Simulation summary

| compound | space group | case | method | result |
|---|---|---|---|---|
| orthorhombic CoSi2(2 0 1) slab | Cmce | outermost layer Si, subsurface Co2Si2 | r²SCAN | outward relaxation of surface Si atoms relative to the slab center -0.17 Å |
| monoclinic LiPrO2(1 0 2) slab | P21/c | outermost layer PrO, subsurface O | r²SCAN | outward relaxation of surface O atoms relative to the slab center -0.40 Å; outward relaxation of surface Pr atoms relative to the slab center -0.17 Å |